Calculated properties

[SevenNet-l3i5 (machine-learned potential)] Ba1 Cr1 O6 Sr1 Ta1 (#216) (remark: not the ground state): Voigt–Reuss–Hill shear modulus = 89.09 GPa, Young's modulus (Voigt–Reuss–Hill average) = 224.8 GPa, maximum zone-centre phonon frequency ω_max of the modelled cell = 800.4 cm⁻¹, mixing enthalpy with respect to I4/m Sr2CrTaO6 and I4/m Ba2CrTaO6 = 7.312 meV atom⁻¹, VRH Poisson's ratio = 0.262, polycrystalline P-wave velocity = 6.287 km/s
[MACE-MPA-0 (machine-learned potential)] ordered PbS0.6Se0.4 (#71): Voigt–Reuss–Hill shear modulus = 23.19 GPa, Young's modulus (Voigt–Reuss–Hill average) = 59.79 GPa, VRH Poisson's ratio = 0.289, polycrystalline P-wave velocity = 3.222 km/s, vt (polycrystal) = 1.756 km/s, Debye characteristic temperature from elastic data = 190.9 K